First-principles data

r2SCAN+rVV10 predicts that BiSbSe$_3$ [#160] has a unit cell volume (hexagonal axes, Z = 3) of 422.6 Å³. DFT-r2SCAN gives Ag$_8$Al$_2$Sn [#12] a unit cell volume of 382.6 Å³ and a number of formula units Z of 2. DFT-PBEsol gives PdTl$_6$ [#123] a volume of the unit cell of 186.5 Å³, a number of atoms in the cell of 7 and a volume per atom of 26.65 Å³. MACE-MPA-0 (machine-learned potential) gives Pb2ZrTiO6 [P4/mmm] a unit cell volume (10 atoms) of 137.8 Å³.